Calculated properties

DFT-r2SCAN predicts that Nb15Mo [Cmmm] (remark: metallic, and in good metals electrons carry most of the heat) has a B/G of 8.22, a longitudinal speed of sound of 4.90 km s⁻¹, a v$_t$ of 1.58 km s⁻¹, a Debye-averaged speed of sound of 1.80 km s⁻¹, a Θ$_D$ of 206 K and a minimum lattice thermal conductivity κ$_{min}$ of 0.66 W m⁻¹ K⁻¹.

DFT-r2SCAN predicts that triclinic Li₆CuB₄O₁₀ [P1̄] has a B/G of 1.92, a longitudinal speed of sound of 6.67 km s⁻¹, a v$_t$ of 3.70 km s⁻¹, a Debye-averaged speed of sound of 4.12 km s⁻¹, a Θ$_D$ of 580 K and a minimum lattice thermal conductivity κ$_{min}$ of 1.7 W m⁻¹ K⁻¹.

DFT-r2SCAN gives Sc8Ge3SbTe4 [R-3m] (remark: metallic, and in good metals electrons carry most of the heat) a B/G of 1.56, a longitudinal speed of sound of 5.02 km s⁻¹, a v$_t$ of 2.95 km s⁻¹, a Debye-averaged speed of sound of 3.27 km s⁻¹, a Θ$_D$ of 338 K and a minimum lattice thermal conductivity κ$_{min}$ of 0.73 W m⁻¹ K⁻¹.

DFT-r2SCAN predicts that Ba$_3$Co(CN)$_3$ [P6$_3$/m, #176] has a B/G of 2.21, a longitudinal speed of sound of 4.49 km s⁻¹, a v$_t$ of 2.38 km s⁻¹, a Debye-averaged speed of sound of 2.66 km s⁻¹, a Θ$_D$ of 289 K and a minimum lattice thermal conductivity κ$_{min}$ of 0.69 W m⁻¹ K⁻¹.

DFT-r2SCAN predicts that BaTe3O7 [P21/c] has a B/G of 1.91, a longitudinal speed of sound of 3.34 km s⁻¹, a v$_t$ of 1.86 km s⁻¹, a Debye-averaged speed of sound of 2.07 km s⁻¹, a Θ$_D$ of 241 K and a minimum lattice thermal conductivity κ$_{min}$ of 0.60 W m⁻¹ K⁻¹.

DFT-r2SCAN predicts that tetragonal SrCuO$_2$ has a B/G of 1.68, a longitudinal speed of sound of 6.23 km s⁻¹, a v$_t$ of 3.59 km s⁻¹, a Debye-averaged speed of sound of 3.98 km s⁻¹, a Θ$_D$ of 502 K and a minimum lattice thermal conductivity κ$_{min}$ of 1.3 W m⁻¹ K⁻¹.

r2SCAN+rVV10 predicts that Sc$_3$SbTe$_3$ [I4$_1$32, #214] has a B/G of 1.55, a longitudinal speed of sound of 4.14 km s⁻¹, a v$_t$ of 2.44 km s⁻¹, a Debye-averaged speed of sound of 2.70 km s⁻¹, a Θ$_D$ of 264 K and a minimum lattice thermal conductivity κ$_{min}$ of 0.54 W m⁻¹ K⁻¹.

DFT-r2SCAN gives NaCl-type dysprosium monosulfide (remark: metallic, and in good metals electrons carry most of the heat) a B/G of 2.16, a longitudinal speed of sound of 4.70 km s⁻¹, a v$_t$ of 2.51 km s⁻¹, a Debye-averaged speed of sound of 2.81 km s⁻¹, a Θ$_D$ of 304 K and a minimum lattice thermal conductivity κ$_{min}$ of 0.72 W m⁻¹ K⁻¹.